Computed values

crystal; symmetry; case; expt.; method; remark; result
Na2S3; Cm; -; Na2S3 (phase not stated): formation enthalpy -103.4 kcal/mol (298 K); r²SCAN+rVV10; -; ΔHf -0.81 eV atom⁻¹
Pd2Sb2YZr; P-3m1; -; -; PBEsol; -; "density 8.576 g cm⁻³; average distance from each atom to its closest neighbor 2.788 Å; lattice parameter a 4.554 Å; c-axis lattice parameter 6.861 Å; mean distance d_avg of the 14 nearest atoms from the Y site 3.305 Å"
Cu3S3Y; R-3; -; -; r2SCAN; -; "max. phonon frequency 338 cm-1; first moment of the normalized phonon density of states 176 cm-1; Debye temperature from the first moment of the phonon density of states 337 K; maximum phonon gap width Δω_max 47 cm-1; zero-point energy 32.6 meV/atom; cv at 298 K 0.432 J/g·K"
amorphous GeSbSe (atomic ratio Ge:Sb:Se = 33:20:47); -; -; -; r²SCAN with HSE06's shift; a learned potential made the glass; real part of the refractive index at 1550 nm 3.877
CrNiP; Pnma; (001) surface, film thickness 6.7 Å; -; HSE06; "not the ground state; doubtful: it includes the strain energy of another functional's geometry"; E_surf 1.74 J/m^2
tetragonal MnIr (112) deposited on orthorhombic Pd3S (001); -; -; -; r²SCAN+rVV10; -; "work of separation per unit area 3.60 J/m^2; shortest nearest-neighbor distance across the interface 2.60 Å"
Heusler ScCu2In; Fm-3m; (110) surface, ending in ScCu2In over ScCu2In; -; r2SCAN; -; direction-averaged surface stress (tensile positive) 1.7 N/m
amorphous B–Ca–O (22.6 at.% B, 21.7 at.% Ca and 55.7 at.% O); -; -; -; r2SCAN; a learned potential made the glass; static dielectric constant ε0 9.237
CoGa4Mg; Pmma; -; -; r2SCAN; -; "spectral reflectance R(λ) at 450 nm 60 %; spectral reflectance R(λ) at 550 nm 61 %; spectral reflectance R(λ) at 633 nm 60 %; spectral reflectance R(λ) at 650 nm 60 %"
PdRh2Zn3; P4/mmm; -; -; HSE06; -; ΔHf -0.63 eV atom⁻¹
Ca4Ta2O9; P21/c; -; -; r2SCAN; -; VB1–VB2 splitting 0.00 eV
Ca5TeSe4; I4/m; -; -; r²SCAN+rVV10; -; "Ca–Se nearest-neighbor distance 2.91 Å; Ca–Te nearest-neighbor distance 3.01 Å"